Q: What does Stillinger-Weber (force field) give for monoclinic HgTe4Zn3 in Cm, #8?
A: The unit-cell volume (16 atoms) is 473.9 Å³ and the volume per atom is 29.62 Å³.

Task: estimate the mBEEF result for orthorhombic CdPb4S2Se3 in Imm2, #44.
Answer: unit-cell volume 724.3 Å³ and number of atoms in the cell 20

Q: What does SevenNet-0 (machine-learned potential) give for monoclinic HfN8Sc3Ti4 in C2/m, #12?
A: The unit-cell volume is 338.9 Å³ and the number of atoms in the cell is 32.

Q: What does DFT (PBEsol) give for trigonal Si5Sn7 in P3m1, #156?
A: The unit-cell volume is 339.6 Å³, the number of atoms in the cell is 12 and the volume per atom is 28.30 Å³.

Q: What does r2SCAN meta-GGA give for tetragonal Ba2NaO6 in P4_2/mnm, #136?
A: The unit-cell volume (18 atoms) is 306.4 Å³.

Q: What does r²SCAN+rVV10 give for trigonal KP4YZn4 in P-3m1, #164?
A: The unit-cell volume is 200.4 Å³ and the number of atoms in the cell is 10.

Q: What does r2SCAN meta-GGA give for IrAuSn4 in P4/mmm?
A: The unit-cell volume (Z = 1) is 138.8 Å³.

Task: estimate the DFT (PBE) result for In2BrCl in Pm.
Answer: unit-cell volume 131.4 Å³ and number of formula units Z 1